With r2SCAN meta-GGA, we obtain for ordered Sn0.5Si0.5O2 [I-4] a conventional cell volume of 214.3 Å³ and a number of atoms in the cell of 12.
With r2SCAN meta-GGA, we obtain for LaNiSi2 [Cmcm] a conventional cell volume (Z = 4) of 287.8 Å³.
Calculations on KNaAu2O4 [C2/m] with r²SCAN+rVV10 yield a conventional cell volume of 232.3 Å³, a number of atoms in the cell of 16 and a volume per atom of 14.52 Å³.
Calculations on HfTaTi4 [C2/m] with HSE06 hybrid DFT yield a conventional cell volume (Z = 2) of 217.8 Å³.